First-principles data

CN2Nb2V [No. 71] by MACE-MPA-0 (machine-learned potential) => volume of the conventional unit cell 124.3 Å³, number of atoms in the cell 12